First-principles data

Zr₄Ru₇As₆ [Im3̄m] / GGA-PBE / cell volume V: 546.0 Å³ / number of formula units Z: 2
NiRh₂O₄ (nickel rhodite) [Imma] / r²SCAN / cell volume V: 304.9 Å³ / number of formula units Z: 4 / volume per atom: 10.89 Å³